Calculated properties

Task: estimate the r2SCAN+SOC result for monoclinic ordered ZnGa0.5Al0.5 (space group C2/m).
Answer: average volume per atom 15 Å³ per atom

Q: What does r2SCAN+U give for W2O2(PO4)(P2O7) (space group P21/c)?
A: The average volume per atom is 16 Å³ per atom.

Task: estimate the r2SCAN result for hexagonal Ni2TiSn (space group P63/mmc).
Answer: Re(ε) at 633 nm 9.8 and absorptive part ε2 of the complex permittivity for 633 nm light 29

Q: What does r2SCAN with spin–orbit coupling give for p-type conduction in tetragonal Ag6CrSiO8 (space group I41/amd) (remark: The undoped crystal's own electrons and holes change the coefficient by 10 μV/K or more up to 10²⁰ per cm³ at 300 K, up to 10²⁰ at 600 K and up to 10²¹ at 900 K, and the second set's often at heavier doping and lower temperature too. Those values, of which some even have their sign reversed, hang on the gap, and on giving electrons and holes the same relaxation time. r2SCAN can close a real gap. HSE06 gives these bands a gap of 0.68 eV)?
A: The maximum PF/τ at 300 K is 3.4 ×10¹⁰ W/(m K² s), the maximum PF/τ at 600 K is 4.4 ×10¹⁰ W/(m K² s) and the maximum PF/τ at 900 K is 2.2 ×10¹⁰ W/(m K² s).

Q: What does r2SCAN give for the (110) facet of tetragonal Ca2Au2Pb (space group P4/mbm) (terminated by a half-occupied layer of Pb, with Ca beneath)?
A: The work function is 3.6 eV.

Task: estimate the r2SCAN result for tetragonal Mo2Ir3Zn (space group P4/mmm).
Answer: ρλ product along the least favorable axis 13.2 ×10⁻¹⁶ Ω m²

Task: estimate the PBEsol+DMFT result for cubic VPt7 (space group Fm-3m).
Answer: largest screened d-shell local moment in the paramagnetic phase 1.364 Bohr magnetons, largest instantaneous d-shell moment m_inst 2.257 Bohr magnetons and quasi-particle mass in units of the bare band mass 1.447

Task: estimate the r2SCAN shifted to the HSE06 gap result for orthorhombic ordered Cs0.5Na0.5AcO2 (space group Cmcm).
Answer: refractive index at 589 nm for light polarized along a 1.91, RI at 589 nm (along b) 1.92 and refractive index at 589 nm for light polarized along c 1.90

Task: estimate the r2SCAN result for tetragonal La2Au4Zn3Ge (space group P-4m2).
Answer: Vzz(La) 4.19 ×10²¹ V/m², asymmetry parameter of the electric field gradient at La 0.46, magnitude of the La quadrupole coupling constant 20.9 MHz, maximum lanthanum nuclear quadrupole resonance (NQR) frequency 4.38 MHz, Vzz(Ge) -4.85 ×10²¹ V/m² and asymmetry parameter of the electric field gradient at Ge 0.00

Task: estimate the r2SCAN+U result for monoclinic SmCoB5O10 (space group P21/c).
Answer: number of electrons in occupied 5d states per Sm atom 1.1, VBM-referenced center of mass of the occupied Sm 5d partial DOS -3.52 eV, number of electrons in occupied 3d states per Co atom 7.2, VBM-referenced center of mass of the occupied Co 3d partial DOS -2.38 eV, number of electrons in occupied 2p states per B atom 1.1 and VBM-referenced center of mass of the occupied B 2p partial DOS -5.83 eV

Q: What does r2SCAN+U give for triclinic Sr3Co2RuO9 (space group P1)?
A: The average Bader volume per Sr atom is 15.6 Å^3, the average Bader volume per Co atom is 7.3 Å^3, the average Bader volume per Ru atom is 9.1 Å^3 and the average Bader volume per O atom is 12.1 Å^3.

Task: estimate the r2SCAN result for rhombohedral Sr6NiAu2 (space group R-3).
Answer: N(EF) including spin-orbit coupling 0.58 per eV per atom

Q: What does r2SCAN give for Au migration by the interstitial mechanism in LaAlO3 (space group R-3c) (rhombohedral, charge +3)?
A: The E_mig for 3D diffusion is 3.00 eV.

Task: estimate the r2SCAN result for orthorhombic AcPuO5 (space group Immm).
Answer: E_form -2.9 eV per atom

Task: estimate the r2SCAN result for MnCoB4 (space group P21/m).
Answer: calculated band-gap energy 0.0 eV

Task: estimate the r2SCAN result for rhombohedral Cs2LiRh3F12 (space group R-3m).
Answer: electron density-of-states effective mass 14 m0, conduction band effective density of states Nc at 300 K 1.4e+21 per cm³, energy difference between the first and second conduction bands 0.00 eV, mh 11 m0, DOS effective mass m*_DOS (holes) 13 m0 and effective valence band density of states (300 K) 1.1e+21 per cm³

Task: estimate the r2SCAN result for trigonal K3ScTa2O8 (space group P-3m1).
Answer: E_coh with spin-orbit coupling 6.05 eV per atom

Task: estimate the r2SCAN result for a neutral vacancy on the rhodium sublattice (V_Rh) (12-fold site) in hexagonal Y3Rh9Sn3Si2 (space group P-62m) (34-atom cell).
Answer: average outward movement of the atoms coordinating the defect site -0.022 Å and maximum displacement of a host atom from its unrelaxed position 0.104 Å

Q: What does r2SCAN+rVV10 give for monoclinic ordered CuAlTe1.5Se0.5 (space group C2) (at 600 K)?
A: The phonon frequency below which 50% of the heat is carried is 33 cm⁻¹ and the phonon frequency below which 90% of the heat is carried is 74 cm⁻¹.

Task: estimate the r2SCAN+rVV10 result for the (01-12) surface of ScInTe2 (space group R3m) (ending in half a plane of In over Te).
Answer: mean specific surface energy 0.52 J/m2 and average isotropic surface stress (positive = tensile) 0.6 N/m

Task: estimate the r2SCAN and HSE06 result for Sr2NiN2 (space group I4/mmm).
Answer: high-frequency dielectric constant ε∞ 5.52, lattice contribution to the permittivity ε_latt 9.20, index of refraction 2.35, n_max − n_min 0.424, normal-incidence reflectance below the band gap 0.162 and electronic contribution to the polarizability 13.0 Å³ per formula unit

Q: What does r2SCAN+rVV10 give for melt-quenched amorphous HZO (Hf:Zr = 66:34) (remark: a learned potential made the glass)?
A: The vibrational specific heat (harmonic, T = 500 K) is 0.370 kJ/(kg K) and the vibrational specific heat (harmonic, T = 600 K) is 0.382 kJ/(kg K).

Task: estimate the r2SCAN+rVV10 result for rhombohedral RbIO3 (11-20) with a cubic Y2O3 (110) overlayer.
Answer: work of separation per unit area 0.922 J/m2, shortest interatomic distance across the interface 2.10 Å and interface dipole -0.798 eV

Q: What does r2SCAN with spin–orbit coupling give for cubic CuV2Se2S2 (space group F-43m)?
A: The local orbital moment on V for spin quantisation along the a axis is -0.009 Bohr magnetons.